| compound | symmetry | theory | remark | result |
|---|---|---|---|---|
| Mg2Gd | Fd-3m | DFT (PBEsol) | - | conventional cell volume (24 atoms) 615.7 Å³ |
| monoclinic C17H16INO2 | P2_1 | r²SCAN+rVV10 | - | unit cell volume 764.4 Å³; number of formula units Z 2; volume per atom 10.33 Å³ |
| monoclinic LaGaSeS | Pm | MACE-MPA-0 (machine-learned potential) | - | unit-cell volume 96.82 Å³; number of atoms in the cell 4 |
| Nb7Co6 | R-3m | RPBE | - | volume of the unit cell (hexagonal axes, 39 atoms) 569.9 Å³ |
| orthorhombic NaC4PO3 | Aem2 | r²SCAN+rVV10 | - | unit-cell volume 427.0 Å³; number of formula units Z 4 |
| cubic SrHfPb2O6 | F-43m | DFT (PBEsol) | - | volume of the conventional unit cell (40 atoms) 578.0 Å³ |
| Mg2Zr2Al | I4/mmm | r²SCAN+rVV10+SOC | - | unit cell volume (Z = 2) 209.9 Å³ |
| rhombohedral Au2CuSb2Sn | R3m | DFT (PBEsol) | - | unit cell volume (hexagonal axes) 409.0 Å³; number of formula units Z 3 |
| cubic EuTiO3 | - | revPBE | - | unit cell volume 61.75 Å³; number of formula units Z 1 |
| triclinic GdGe39SbTe8Se31 | P1 | DFT (r2SCAN) | - | cell volume (80 atoms) 2062 Å³ |
| L12 Ni3Mn | Pm-3m | PET-OMat-S (machine-learned potential) | - | volume of the conventional unit cell 44.99 Å³; number of atoms in the cell 4; volume per atom 11.25 Å³ |
| AlBN2 | P3m1 | PET-MAD-S 1.6 (machine-learned potential) | - | unit cell volume (4 atoms) 32.83 Å³ |
| monoclinic Sc3In2N5 | C2/m | DFT (PBEsol) | - | cell volume 235.1 Å³; number of formula units Z 2 |
| orthorhombic Pd8Ga2Ge | Immm | DFT (PBEsol) | - | unit cell volume (22 atoms) 323.7 Å³ |
| YCrO3 | Pnma | DFT (r2SCAN) | not the ground state | cell volume 219.8 Å³; number of atoms in the cell 20 |
| cubic YbAu2In | Fm-3m | DFT (r2SCAN) | - | unit cell volume 334.9 Å³; number of formula units Z 4 |
| In24RuSi11S36 | P1 | r²SCAN+rVV10 | - | unit cell volume 1766 Å³; number of atoms in the cell 72 |
| monoclinic Ba2SnSe2S2 | P2_1/m | r²SCAN+rVV10 | - | cell volume V 429.4 Å³; number of atoms in the cell 14 |
| Ru4Al2Si | Pnma | DFT (r2SCAN) | - | unit cell volume (Z = 4) 367.4 Å³ |
| Heusler TiPd2In | - | optB88-vdW | - | conventional cell volume 269.9 Å³; number of formula units Z 4 |
| cubic ScPtAgAl | F-43m | DFT (r2SCAN) | - | volume of the conventional unit cell (16 atoms) 266.9 Å³ |
| orthorhombic YNi2F7 | Pnma | r²SCAN+U | - | unit cell volume (40 atoms) 471.2 Å³ |
| tetragonal ScPtC | P4_2/mmc | DFT (r2SCAN) | - | unit cell volume 90.36 Å³; number of atoms in the cell 6 |
| defect chalcopyrite CdAl2Te4 | I-4 | DFT (r2SCAN) | - | cell volume V (14 atoms) 462.8 Å³; volume per atom 33.06 Å³ |
| orthorhombic Ti2Cu3Ag3 | Pmm2 | MACE-MPA-0 (machine-learned potential) | - | volume of the unit cell 122.7 Å³; number of formula units Z 1; volume per atom 15.34 Å³ |
| orthorhombic Br | Immm | r²SCAN+rVV10 | - | unit cell volume (2 atoms) 58.30 Å³ |
| rhombohedral ordered Hg0.2Zn0.8S | R3m | Stillinger-Weber (force field) | - | unit cell volume (hexagonal axes, 30 atoms) 624.0 Å³ |
| Pt3PdFe3 | R3 | PET-OMat-S (machine-learned potential) | - | unit cell volume (hexagonal axes, Z = 3) 300.0 Å³ |
| tetragonal BaCuIn3 | I-4m2 | DFT (r2SCAN) | - | volume of the conventional unit cell 270.6 Å³; number of formula units Z 2; volume per atom 27.06 Å³ |
| orthorhombic TiTa14Cr | Cmmm | DFT (r2SCAN) | - | unit cell volume 566.7 Å³; number of atoms in the cell 32 |
| orthorhombic Re2O3(PO4)2 | Pnma | DFT (r2SCAN) | - | unit-cell volume 772.2 Å³; number of formula units Z 4 |
| orthorhombic Al4SbAs3 | Amm2 | r²SCAN+D4 | - | unit cell volume 387.6 Å³; number of formula units Z 2 |